1. calcium zinc antimonide (CaZn2Sb2) (P-3m1, #164), self-trapped hole: r²SCAN+rVV10 (remark: no self-trapped carrier was found) energy gain of the trapped state over the delocalized state 0.00 eV
2. Mn3VP6O24 (R3, #146), (10-11) surface, top layer O (out of PO), then O, P (out of PO) and 2 O: DFT-r2SCAN (remark: The work function lies outside the usual range, so it may be wrong) E_vac − EF 9.03 eV
3. ordered W0.5Mo0.5NiP2 (Pmmn, #59), slab: large: RPBE (remark: +2.62 eV on another face) DFT-RPBE ΔΔE_ads(C − O) 2.39 eV
4. C8H8Br2F2 (P21/c): r²SCAN+rVV10 elastic modulus c11 17.5 GPa, elastic modulus c12 9.1 GPa, elastic modulus c13 8.6 GPa, elastic modulus c22 18.0 GPa, elastic modulus c23 12.2 GPa, elastic modulus c33 11.5 GPa
5. ordered ZrIn0.5Al0.5 (I-4m2, #119): DFT (LDA) electronic DOS in a window of about ±0.4 eV centered on the Fermi energy 0.646 states/eV per atom
6. copper cobalt gallium sulfide (CuCo4GaS8) (F-43m, #216), electrons: HSE06+SOC largest ratio of power factor to scattering time at 300 K 32 ×10¹⁰ W/(m K² s), largest ratio of power factor to scattering time at 600 K 82 ×10¹⁰ W/(m K² s), largest ratio of power factor to scattering time at 900 K 120 ×10¹⁰ W/(m K² s)
7. aluminum titanium chloride (Al2TiCl8) (P2_1/c, #14): r²SCAN+U+rVV10 ⟨μ_spin(Ti)⟩ including induced moments 2 μB
8. Ta3NbRu3Co intermetallic (Amm2, #38), +3% shear strain between [100] and [001]: DFT-r2SCAN energy relative to the unstrained structure 2.265 meV/atom, τ 1.615 GPa
9. MoCu2 (I4/mmm): BEEF-vdW lowest optical-branch frequency at the BZ center (negative for an imaginary mode) 145.3 cm^-1
10. GeB2Se4 (I422): DFT-PBEsol electron effective mass m* 0.20 m_0
11. CuNbO2(CO3) (Pccn): DFT-r2SCAN mean atomic volume 11.7 Å^3/atom
12. Ca2AgAl7 intermetallic (P4mm, #99): DFT-r2SCAN average interband ε₂ between 800 and 2500 nm 30